Crystal	Space group	Theory	Result
Ba4Zn2As3P	Cm	MACE-MPA-0 (machine-learned potential)	unit cell volume 610.7 Å³; number of formula units Z 2
IrLaNSi	P4/nmm	HSE06	unit cell volume (8 atoms) 131.2 Å³; volume per atom 16.40 Å³